First-principles data

cubic Co2MnSn(100) deposited on cubic Ti3AlN(100) was studied in r2SCAN+rVV10, where its interfacial work of separation equals 6.08 J m⁻², its shortest interatomic distance across the interface equals 2.44 Å and its contact potential equals 0.184 eV.

Within r2SCAN+rVV10, Ba2AgN [Cmcm] is found to have an ε1 at 633 nm of 6.4 and an optical dielectric constant (imaginary part, 633 nm) of 16.

Within DFT (r2SCAN), FePt2Be [I4/mmm] is found to have a maximum magnetic moment on an individual atom of 3.40 μ_B, a net magnetization of 0.89 T, an unsigned degree of spin polarisation at EF of 18 % and a min(E_non-FM) − EFM of 92 meV per magnetic atom.

Within DFT (r2SCAN), LiCaSb [Pnma] is found to have an EFG tensor eigenvalue Vzz for Li of 0.024 ×10²¹ V/m², a quadrupole asymmetry parameter for lithium of 0.53, a magnitude of CQ(Li) of 0.023 MHz, a highest ν_NQR(Li) of 0.012 MHz, an EFG tensor eigenvalue Vzz for Ca of 1.04 ×10²¹ V/m² and a quadrupole asymmetry parameter for calcium of 0.30.

BaNi3Ag2 [P6/mmm] was studied in hybrid DFT (HSE06) (remark: doubtful: a missing or small moment may come from starting with too little spin, or none), where its ΔHf equals 0.18 eV atom⁻¹.

Ti3Nb2Mn5 [R-3m] was studied in DFT (r2SCAN), where its E_coh equals 4.36 eV atom⁻¹ and its Fermi-level density of states equals 0.95 per eV per atom.

Ba3MgTaNbO9 [P3m1] was studied in DFT (r2SCAN), where its EFG tensor eigenvalue Vzz for Mg equals -0.119 ×10²¹ V/m², its quadrupole asymmetry parameter for magnesium equals 0.00, its magnitude of CQ(Mg) equals 0.571 MHz, its highest ν_NQR(Mg) equals 0.171 MHz, its EFG tensor eigenvalue Vzz for Ta equals 2.62 ×10²¹ V/m² and its quadrupole asymmetry parameter for tantalum equals 0.00.

Y8ZnGe3Te4 [R-3m] was studied in r2SCAN+rVV10, where its germanium 4p occupation number per atom equals 3.3, its occupied Ge 4p band centre relative to EF equals -1.58 eV, its tellurium 5s occupation number per atom equals 1.6, its occupied Te 5s band centre relative to EF equals -12.02 eV, its tellurium 5p occupation number per atom equals 4.6 and its occupied Te 5p band centre relative to EF equals -3.67 eV.

Within DFT (r2SCAN), perovskite CuSeO3 [Pnma] is found to have a calculated Eg of 1.08 eV. As measured, CuSeO3 (phase not stated) has a band gap of 3.9 eV.

Y5Si3H [P63/mcm] was studied in DFT (r2SCAN), where its elastic modulus c11 equals 179 GPa, its elastic modulus c12 equals 51.7 GPa, its elastic modulus c13 equals 35.6 GPa, its elastic modulus c33 equals 134 GPa and its elastic modulus c44 equals 59.6 GPa.

Within r2SCAN+rVV10, amorphous Si43N29H28 at 2.331 g/cm³ (remark: a learned potential made the glass) is found to have a harmonic phonon specific heat at 500 K of 1.10 J g⁻¹ K⁻¹ and a harmonic phonon specific heat at 600 K of 1.18 J g⁻¹ K⁻¹.

Fe incorporated on the Sr sublattice (Fe_Sr) in β-Sr2SiO4 (site 4e at 0.31 0.16 0.08) was studied in r2SCAN with HSE06 band edges, where its number of singly occupied orbitals in the +2 charge state equals 4, its number of singly occupied orbitals in the +1 charge state equals 5, its number of singly occupied orbitals in the 0 charge state equals 4 and its number of singly occupied orbitals in the -1 charge state equals 3.

Within r2SCAN+rVV10, Ba8Rh3Pt [R-3m] is found to have an ε2 at 0.5 eV excluding the intraband (Drude) term of 7.4, an ε2 at 0.75 eV excluding the intraband (Drude) term of 13, an ε2 at 1 eV excluding the intraband (Drude) term of 16, an ε2 at 1.25 eV excluding the intraband (Drude) term of 13, an ε2 at 1.5 eV excluding the intraband (Drude) term of 13 and an ε2 at 2 eV excluding the intraband (Drude) term of 11.

Within DFT (LDA), MgSnTe2 [R-3m] is found to have a volume of 28.4 Å^3/atom.

LaYBr6 [C2/m] was studied in r2SCAN+rVV10, where its ΔHf equals -2.13 eV atom⁻¹.

MoO(AsO4) [P4/n] was studied in r2SCAN+U+rVV10, where its splitting between the top valence band and the next same-spin band equals 0.00 eV.